[r2SCAN] La2Zn6Ge3 (P-62m): ratio of absorption cross-section to particle volume for a small sphere suspended in water at wavelengths of 400 to 700 nm = 9.2 μm²/μm³, ratio of absorption cross-section to particle volume for a small sphere suspended in water at wavelengths of 700 to 1350 nm = 2.4 μm²/μm³